HSE06+D3 gives GaZnBa2PO3 in P4/nmm a formation energy of -2.04 eV/atom.
DFT-PBEsol predicts that the cadmium zinc sulfide Cd4ZnS5 in R3m has a mean atomic volume of 23.6 Å³ per atom.
DFT-HSE06 predicts that Fe5Al4Si in P4/mmm (-1.5% biaxial strain in the (110) plane) (remark: doubtful: it relaxed to a cell whose proportions differ from the given one's by over 8%) has a mean atomic volume of 11.7 Å³ per atom.
r2SCAN+rVV10 predicts that a Si3Ge(112) [diamond structure (110)]/cubic GaN(110) stack has an interfacial work of separation of 2.64 J/m2, a shortest interfacial contact distance of 1.78 Å and an interface dipole (ID) of 0.72 eV.
r2SCAN with HSE06 band edges gives Ge_Si in zinc-blende GeSi in F-43m (under the most favorable growth conditions for the defect) a formation energy (EF = Eg/2) of -0.05 eV.
r2SCAN+rVV10 shifted to the HSE06 gap gives Bi2Sr2O2Te3 in C2/m a long-wavelength index of refraction of 3.49, a high-frequency dielectric constant of 12.2, a RI at 589 nm of 5.24, a zero-frequency electronic birefringence Δn(0) of 1.363, an optical anisotropy Δn (589 nm) of 3.416 and a threshold energy for direct absorption of 1 per micrometer of 1.74 eV.
DFT-r2SCAN gives Mn3Gd2Sb4S12 in P-1 a maximum spin moment within an atomic sphere of 6.99 μB.
DFT-r2SCAN gives Heusler GaFeCo2 a d ln M/d ln V of 0.58 and a bulk modulus under hydrostatic loading of 201 GPa.
PBEsol+SOC predicts that the Cr-Ru-Ga compound CrRu2Ga in Fm-3m has a net magnetic moment μ of 0.29 μ_B/atom.
DFT-HSE06 gives TiTa2Si3C6 in P3m1 a mean atomic volume of 12.0 Å³ per atom.
r2SCAN + spin-orbit coupling gives holes in Ca3Rh8B6 in Fmmm (remark: The undoped crystal's own electrons and holes change the coefficient by 10 μV/K or more up to 10²¹ per cm³ at 300 K, up to 10²¹ at 600 K and up to 10²¹ at 900 K, and the second set's often at heavier doping and lower temperature too. Those values, of which some even have their sign reversed, hang on the overlap, and on giving electrons and holes the same relaxation time. r2SCAN can close a real gap) a (PF/τ)_max (300 K) of 1.3e-05 ×10¹⁰ W/(m K² s).
DFT-r2SCAN predicts that Tl2TiO3 in Pnma has a formation energy relative to the convex hull of 0.0 meV atom⁻¹, a cohesive energy (E_coh) of 4.97 eV/atom, a crystallographic density Dx of 7.22 g/cm3 and an energy of formation including the spin-orbit interaction of -2.029 eV/atom.